First-principles data

Formula	Space group	Functional	Remark	Magnetic moment [μB per formula unit]
LiYbW2O8	P2/c	PBE+U	-	1.00
rhombohedral MoCo	R-3m, #166	N12	not the ground state	0.27